1. CsAlCl4 [I41/a]: r2SCAN+rVV10 crystallographic density Dx 2.57 g/cm3, E_compound − E_competing phases 28 meV per atom, atomization energy per atom 3.74 eV per atom